First-principles data

Calculations on B19 MoRh (Pmma) with r2SCAN yield a magnetization M of 0.00 Bohr magnetons per atom.

Calculations on Ta4SiTe4 (Ibam) with r2SCAN+rVV10 yield a magnetization M of 0.00 Bohr magnetons per atom.

With r2SCAN+D4, we obtain for AlNb(CN₂)₄ (No. 13) a magnetization M of 0.00 Bohr magnetons per atom.

With r2SCAN+rVV10, we obtain for TeOBr₂ (No. 12) a magnetization M of 0.00 Bohr magnetons per atom.